1. monoclinic YBiO4 [P2/c], chlorine substituting for oxygen, site 4g at 0.24 0.06 0.57: DFT-HSE06 E(0/+) - E_VBM 2.15 eV, E_CBM - E(0/+) 0.01 eV
2. rhombohedral K2Mg3AcF12 [R-3m]: DFT-HSE06 calculated minimum direct band gap 0.11 eV
3. tetragonal HoAgTe2 [P-421m]: GW (G0W0 from r2SCAN) (remark: 4f levels left out) calculated bandgap energy 1.66 eV
4. a-Si0.79Ti0.16Mg0.05O1.95: r2SCAN+rVV10 (remark: a learned potential made the glass) dens. 2.34 g cm⁻³
5. tetragonal KAgSO4 [I-4]: DFT-PBEsol lowest zone-center optical phonon frequency (negative if imaginary) -28.70 1/cm, one-third of the trace of the high-frequency dielectric tensor 2.405, n_avg (long-wavelength limit, mean over directions) 1.551, birefringence Δn (ne − no) -0.010
6. Nd2ThAs3 [Immm], interstitial H: r2SCAN+rVV10 (remark: 4f moments left out) H–host binding energy for a single guest atom -0.32 eV, effective volume of one added hydrogen atom 1.7 Å3, change in total magnetization of the cell upon insertion of one H atom 0.00 μ_B
7. monoclinic Ga3AlSb3As [Cm]: HISS volume per atom 26.9 Å³/atom
8. VCr8 [I4/mmm]: DFT-r2SCAN G 104 GPa, Young modulus 242 GPa, Poisson ratio (ν) 0.16, mass per unit volume 6.65 g cm⁻³, incompressibility K 118 GPa, AU 0.24
9. orthorhombic PdGeS [Pca21], +1.5% biaxial strain in the (010) plane: DFT-HSE06 lattice parameter a 5.964 Å, cell parameter along the b axis 5.898 Å, cell length c 5.929 Å, mass per unit volume 6.723 g cm⁻³, average nearest-neighbor distance 2.358 Å, shortest Ge–neighbor distance in the first coordination shell 2.302 Å
10. monoclinic Li4AlNbO6 [C2]: DFT-r2SCAN hole effective mass mh* at 9° from the (001) normal 1.3 m0, mh* (9° from a) 3.1 m0, mh* (∥ b) 5.5 m0
11. rhombohedral Pt15Sn14S18 [R3], temperature: 300: Boltzmann equation in PET-MAD, on a structure that the potential relaxed and DFT didn't mean LTC at 300 K (phonon Boltzmann equation, machine-learned force field) 2.24 W/(m K), highest principal lattice thermal conductivity at 300 K from the Peierls–Boltzmann equation with a machine-learned force field 2.28 W/(m K), lattice thermal conductivity along the least conductive direction at 300 K (BTE, machine-learned potential) 2.22 W/(m K), MLIP-based Boltzmann-transport lattice thermal conductivity anisotropy (highest/lowest direction) at 300 K 1.03, direction-averaged LTC in the isotopically pure limit at 300 K (MLP-based phonon BTE) 2.25 W/(m K), mean relative phonon linewidth at 300 K (BTE, machine-learning potential) 0.89 %
12. tetragonal Ta2NiIr [I4/mmm]: DFT-r2SCAN G 88.2 GPa, Young modulus 237 GPa, Poisson ratio (ν) 0.35, mass per unit volume 17 g cm⁻³, incompressibility K 257 GPa, AU 2.1
13. KNaTeO3·3H2O [P31c], (10-10) surface, ending in half a plane of Te2O2 over H: DFT-r2SCAN surface energy 0.28 J/m²
14. monoclinic Cd4Sn3S2Te5 [Cm]: DFT-PBEsol (remark: doubtful: the result may have an error that comes from the set-up or the analysis) average distance from the Cd site to its 6 nearest neighbors 3.135 Å
15. a-La–Hf–O (18.2 at.% La, 18.2 at.% Hf and 63.6 at.% O), electrons trapped by the film itself, mean over sites: DFT-r2SCAN (remark: the same calculation in HSE06 failed its lab check; a learned potential made the glass) E(−/0) - E_VBM 3.78 eV, E(2−/−) - E_VBM 4.03 eV, E(2−/0) - E_VBM 3.91 eV
16. hexagonal MnNi5 [P-62m]: MEAM (force field) bulk modulus B0 184 GPa
17. monoclinic C5H11CoNO7S [P21]: r2SCAN+rVV10 mean Bader basin volume V_Bader of N 10.1 Å3, mean Bader basin volume V_Bader of H 3.4 Å3, mean Bader basin volume V_Bader of Co 9.4 Å3, mean Bader basin volume V_Bader of C 6.4 Å3, mean Bader basin volume V_Bader of O 16.6 Å3, mean Bader basin volume V_Bader of S 25.2 Å3
18. orthorhombic CaPb2Hf3O9 [Cmmm], at 3 GPa: GW (G0W0 from PBE) calculated minimum vertical band gap 3.804 eV
19. cubic Sc3AlO [Pm-3m], spin-orbit: if heavy: r2SCAN with the coupling to phonons Sommerfeld constant from r2SCAN with any spin-orbit coupling correction included 10.63 mJ/(mol K²)
20. hexagonal Ba3ErRu2O9 [P63/mmc]: DFT-r2SCAN (remark: without LO-TO splitting) highest-frequency Γ mode without LO–TO splitting 796 1/cm
21. tetragonal Sr2NiAuN [P4/mmm]: DFT-r2SCAN R(450 nm) 45 %, R(550 nm) 47 %, R(633 nm) 47 %, R(650 nm) 47 %
22. Y3Bi5O12 [I-43m]: DFT-r2SCAN phonon cutoff frequency 667 1/cm, zone-center wavenumber νLO of the highest longitudinal mode 654 1/cm, ⟨ωph⟩ 289 1/cm, Debye temperature from the mean lattice vibrational frequency 554 K, widest phononic band gap 14 1/cm, E_ZPE 53.7 meV atom⁻¹
23. SbP5O15 [P21/m]: r2SCAN+rVV10 energy above the hull (EAH) 96 meV atom⁻¹, cohesive energy (E_coh) 5.02 eV per atom, mass per unit volume 3.17 g cm⁻³, energy of formation including the spin-orbit interaction -2.007 eV per atom
24. monoclinic HfO2 [P21/c], Ta on Hf's site next to interstitial N: DFT-r2SCAN (remark: Ta_Hf–N_i can rearrange into a lower defect) metastable E(+/2+) - E_VBM 1.43 eV, metastable E(0/+) - E_VBM 1.39 eV, metastable E(−/0) - E_VBM 3.19 eV
25. triclinic V2MoSiO6 [P1]: r2SCAN+U G 99.8 GPa, Young modulus 260 GPa, Poisson ratio (ν) 0.30, mass per unit volume 5.35 g cm⁻³, incompressibility K 221 GPa, AU 0.71
26. VNi [P4/nmm], (101) surface, 10.3 Å film: DFT-PBEsol work function φ 4.78 eV
27. MgGeN2 [I-42d], interstitial N, in equilibrium with the phases into which the crystal would decompose: r2SCAN with HSE06 band edges (remark: further charges may be stable) formation energy (charge +2, Fermi level at VBM) 2.43 eV, formation energy (charge +1, Fermi level at VBM) 3.20 eV, formation energy (charge 0, Fermi level at VBM) 4.77 eV, formation energy (charge -1, Fermi level at VBM) 7.61 eV
28. rhombohedral ThMg4As4 [R-3m]: r2SCAN+rVV10 G 33 GPa, Young modulus 84 GPa
29. hexagonal SrPd2Ag3 [P6/mmm]: DFT-r2SCAN E_f -0.34 eV per atom
30. tetragonal Sc3MgCo2 [P4/mmm]: DFT-r2SCAN plasma frequency ωp 3.87 eV, square root of the mean-square Fermi velocity 5.66 ×10⁵ m/s, λ × ρ0 20.1 ×10⁻¹⁶ Ω m², plasma frequency along the direction where it is lowest 3.29 eV, largest intraband plasma frequency 4.13 eV, ρλ product along the best axis 17.4 ×10⁻¹⁶ Ω m²
31. tetragonal Sc5RhCu4 [P4/mmm]: TM (remark: doubtful: it includes the strain energy of another functional's geometry) E_f -0.36 eV per atom
32. Cu4TeSe5 [I4/m]: DFT-PBEsol volume per atom 18.0 Å³/atom